Computed values

Crystal, Space group, Case, Theory, Remark, Result
trigonal DyO6V2, "P-31m, #162", -, CHGNet 0.3.0 (machine-learned potential), -, elastic stiffness c11 151.2 GPa; elastic stiffness c12 189.0 GPa; elastic stiffness c13 101.5 GPa; elastic stiffness c33 157.8 GPa; elastic stiffness c44 33.57 GPa
Pmc2_1 AlInN2 (110) [wurtzite (10-10)] on top of P-3m1 CaMg2N2 (10-11), -, -, r2SCAN+rVV10, -, work of interfacial separation 1.47 J/m²; minimum atom–atom distance between film and substrate 2.04 angstrom; dipole-induced potential shift at the interface 2.01 eV
orthorhombic BaBiCaGe, "Pmmm, #47", -, PET-OMAD-S (machine-learned potential), -, G_VRH 25.29 GPa; VRH Young's modulus 61.50 GPa; Poisson's ratio (Voigt–Reuss–Hill average) 0.216; longitudinal acoustic velocity (polycrystalline average) 3.333 km/s; shear sound speed (polycrystalline) 2.006 km/s; θ_D from elastic constants 211.8 K
tetragonal Al2CuV, "P4/mmm, #123", -, DFT-r2SCAN, -, ρ × λ (worst axis) 24.1 ×10⁻¹⁶ Ω m²
Imma BaAg2 (011) on top of Pm-3m ScPd3 (111), -, -, r2SCAN+rVV10, -, work of interfacial separation 2.00 J/m²; minimum atom–atom distance between film and substrate 2.65 angstrom; CPD -2.17 eV
orthorhombic O6Sc2SrTi, "Pmn2_1, #31", -, GW (G₀W₀@r2SCAN), -, calculated largest energy gap near the Fermi level 5.173 eV; calculated occupied-unoccupied gap 5.173 eV
monoclinic AgPS3, "C2/m, #12", -, r2SCAN with spin–orbit coupling, -, undoped Seebeck coefficient at 900 K -154 μV/K
tetragonal V4Zn5, "I4/mmm, #139", -, DFT-r2SCAN, "metallic, and in good metals electrons carry most of the heat", K/G 1.93; longitudinal elastic wave velocity (v_l) 5.20 km/s; v_t 2.88 km/s; average elastic wave velocity v_m 3.21 km/s; Debye temperature 399 K; minimum phonon thermal conductivity 1.1 W m⁻¹ K⁻¹
tetragonal AsCaFFe, -, -, DFT-HSE06, -, ε_inf 20.1; refractive index 4.48; birefringence 3.129; normal-incidence reflectivity from ε_∞ 0.403; electronic polarizability α_e 13.6 Å³ per formula unit
orthorhombic CHf3Pt, "Cmcm, #63", -, DFT-r2SCAN, "without scattering by electrons; metallic, and in good metals electrons carry most of the heat; the lattice part leaves out scattering by electrons, so may be too high", "κ_lat along the a axis at 300 K from the phonon Boltzmann equation in r2SCAN 7.99 W m⁻¹ K⁻¹; lattice contribution to the thermal conductivity along b at 300 K (Boltzmann transport, r2SCAN meta-GGA) 4.76 W m⁻¹ K⁻¹; κ_L,c(300 K) from DFT (r2SCAN) + phonon BTE 6.51 W m⁻¹ K⁻¹; average LTC at 300 K excluding isotope scattering, from r2SCAN Boltzmann transport calculations 6.52 W m⁻¹ K⁻¹; LTC in the direction of easiest heat flow at 300 K from the phonon Boltzmann equation at the r2SCAN level 7.99 W m⁻¹ K⁻¹"
trigonal Hf3Se9TeTi2, "P3m1, #156", -1.5% uniaxial strain along [11-20], r2SCAN+D3(BJ), -, a 3.687 angstrom; unit cell dimension c 31.07 angstrom; mass per unit volume 6.732 g/cm^3; ⟨d_NN⟩ 2.622 angstrom; minimum distance from Te to its nearest neighbors 2.785 angstrom; maximum first-shell Te–neighbour separation r_max 2.798 angstrom
D022 Al3Nb, "I4/mmm, #139", -1.5% uniaxial strain along [100], DFT (LDA), -, softest optical mode frequency at q = 0 (negative if unstable) 175.2 cm⁻¹
trigonal BaCaGa2Pd2, "P-3m1, #164", -, DFT-r2SCAN, -, lightness (L*) 86; CIE 1976 a* coordinate -4; CIELAB yellow-blue coordinate b* 13; C*_ab 13
Ru2Ge3, Pbcn, "In on Ge's site, site 8d at 0.13 0.4 0.4, in the growth that favours it most", r2SCAN with HSE06 band edges, -, formation energy for E_F in the middle of the band gap 0.37 eV
YB2/O-terminated diamond (111) Schottky contact, -, -, DFT-r2SCAN, -, specific interfacial energy -5.97 J/m²
RbLiBr2, Cmcm, -, r2SCAN+rVV10, -, elastic stiffness C11 33.0 GPa; elastic stiffness C12 19.1 GPa; elastic stiffness C13 8.4 GPa; elastic stiffness C22 30.3 GPa; elastic stiffness C23 11.0 GPa; elastic stiffness C33 28.8 GPa
trigonal Be2HgTe4Zn, "P3m1, #156", -, DFT-PBEsol, without LO-TO splitting, maximum zone-center phonon frequency (no LO-TO splitting) 481 cm⁻¹
monoclinic AgC2LuO6, "C2/c, #15", -, DFT-HSE06, -, calculated smallest valence-to-conduction band separation at the same k-point 4.92 eV; calculated band gap with SOC 4.87 eV
bixbyite In2O3, -, carbon–hydrogen defect pair (C_O–H_i), DFT-HSE06, C_O–H_i(+7) may not be converged; C_O(+6) may not be converged, binding energy E_b for C_O (q = +6) + H_i (q = +1) ⇌ (C_O–H_i) (q = +7) (positive means attraction) -1.51 eV
monoclinic CrSe6Ta2, "C2/m, #12", -, r2SCAN+rVV10, -, "plasma frequency 2.89 eV; rms band velocity at the Fermi level 5.32 ×10⁵ m/s; ρ_0 × λ 32.1 ×10⁻¹⁶ Ω m²; lowest Drude plasma frequency 0.85 eV; ω_p,max 4.25 eV; ρλ product along the best axis 15.2 ×10⁻¹⁶ Ω m²"
cubic AlCr4S8Zn, "F-43m, #216", -, DFT-r2SCAN, "metallic, and in good metals electrons carry most of the heat", K/G 2.02; longitudinal elastic wave velocity (v_l) 6.37 km/s; v_t 3.48 km/s; average elastic wave velocity v_m 3.88 km/s; Debye temperature 442 K; minimum phonon thermal conductivity 1.1 W m⁻¹ K⁻¹
cubic HfInPd2, "Fm-3m, #225", -, DFT-r2SCAN, -, formation enthalpy -0.73 eV per atom
Ba6Y2PtRu3O18, P3m1, -, DFT-r2SCAN, -, "dE_g/dP 8.9 meV/GPa; calculated hydrostatic deformation potential of the gap (dE_g/dlnV) -1.11 eV; normalized volume derivative of the magnetic moment, (V/M)(dM/dV) 0.14; hydrostatic bulk modulus 125 GPa"
tetragonal GeMn6N2Zn, "P4/mmm, #123", -, DFT-r2SCAN, -, magnetic moment 0.01 Bohr magnetons per atom